Calculated properties

1. monoclinic Rb3VCl6 in C2/c: r²SCAN+U+rVV10 average volume of rubidium atoms by Bader partitioning 27.4 Å^3, average volume of vanadium atoms by Bader partitioning 9.4 Å^3, average volume of chlorine atoms by Bader partitioning 31.6 Å^3
2. cubic PdInGa (110) surface in F-43m: r²SCAN surface formation energy 0.93 J/m²
3. tetragonal MgIr2Al2 in P4/mbm: r²SCAN formation energy per atom -0.80 eV/atom
4. LiIr(SO4)2 in C2/m: r²SCAN abs(CQ) for S 5.34 MHz, highest S NQR frequency 2.70 MHz
5. MgZr3Fe8 in R3m: r²SCAN g(EF) 0.49 per eV per atom
6. C11b MoGe2 (110) surface: r²SCAN surface formation energy 1.85 J/m²
7. BaSrO4 in Cmmm: BEEF-vdW (remark: doubtful) electron effective mass m* 1.11 m₀
8. TiTaO4 in P21/c: r²SCAN+U net magnetic moment μ 0.00 μ_B/atom
9. Mn4Nb2O9 in Cc: r²SCAN+U maximum spin moment within an atomic sphere 4.17 μB, mean spin-splitting energy over the uppermost 1 eV of the occupied bands 0.019 eV, average spin splitting in the lowest 1 eV of unoccupied states 0.021 eV, stabilization energy of the best altermagnetic state over the best competing magnetic state 1.3 meV per magnetic atom [measured: Mn4Nb2O9 (P-3c1): ordered moment = 5 μB (for Mn, approximate, neutron diffraction)]
10. tetragonal Na3PS4 in P-42_1c, electrons as charge carriers: HSE06 + spin-orbit coupling S (300 K, doping 1e+18 cm⁻³) -426 μV/K, S (300 K, doping 1e+19 cm⁻³) -234 μV/K, S (300 K, doping 1e+20 cm⁻³) -80 μV/K
11. monoclinic InGaZnO4 in P2/m, (V_Zn–H_i) defect complex, atomically ordered alloy: r²SCAN (remark: the host may rearrange around v_Zn–H_i(+1)) (+1/−1) CTL above the VBM -0.18 eV
12. cubic Ba2ZrTaO6 in Fm-3m: MACE-MPA-0 (machine-learned potential) Hill-averaged shear modulus GH 75.04 GPa, VRH-averaged elastic modulus E 192.4 GPa, highest Gamma-point phonon wavenumber of the calculated cell 637.5 cm-1, formation energy referenced to the Pm-3m phases of BaTaO3 and BaZrO3 -6.156 meV atom⁻¹, Poisson's ratio (Voigt–Reuss–Hill average) 0.282, longitudinal sound speed in the polycrystalline material 5.850 km/s
13. tetragonal Sc2WO6 in P4_2/mnm, V_O defect, crystallographic site 4f, (x, y, z) = (0.29, 0.29, 0): r²SCAN with HSE06 band edges (remark: further charges may be stable) (+2/+1) CTL above the VBM 3.03 eV, (+2/+1) CTL below the CBM 0.90 eV
14. tetragonal ScAu2Zn4 in P4_2/mnm: r²SCAN unscreened free-carrier plasma energy ħω_p 4.63 eV, minimum unscreened plasma energy over polarizations 4.30 eV, lowest plasmon excitation energy 12.12 eV, −ε1/ε2 at 633 nm 0.29, solar absorptance αs (opaque) 34 %, fraction of daylight transmitted by a 10-nm-thick film 22 %
15. monoclinic Ba2Cu2S3 in C2/m: r²SCAN+rVV10 electron effective mass mn* (density of states) 0.69 m₀, CB effective density of states at 300 K 1.5e+19 cm^-3, CB1–CB2 separation 1.77 eV, valence-band hole effective mass 1.4 m₀, DOS effective mass m*_DOS (holes) 1.8 m₀, effective density of states in the valence band at 300 K 6e+19 cm^-3
16. tetragonal K2BaTa2O7 in I4/mmm, with the lattice vectors of K2SrTa2O7: PBEsol softest optical mode frequency at q = 0 (negative if unstable) 71.87 cm-1, ε∞ (isotropic average) 4.312, long-wavelength refractive index n∞ averaged over polarisation directions 2.076, refractive index difference ne − no -0.155